Computed values

Yb2Ge in Pnma by r2SCAN -> energy above the convex hull 0.0 meV/atom, E_coh 3.37 eV/atom, DOS(E_F) 0.42 per eV per atom, unrenormalised electronic heat capacity coefficient 3.00 mJ/(mol K²), mass per unit volume 9.01 g/cm^3, SOC-corrected formation energy -0.721 eV/atom